{"formula": "Rb8In11", "sg": "R-3c", "xc": "r²SCAN", "formation energy [eV/atom]": -0.27}